monoclinic SrLa2CuO5 (C2/m, monoclinic) was studied in r2SCAN meta-GGA, where its site magnetic moment (max.) equals 0.45 Bohr magnetons, its saturation magnetization equals 0.00 T and its energy gain of the FM state over the most stable alternative spin configuration equals -67 meV per magnetic atom.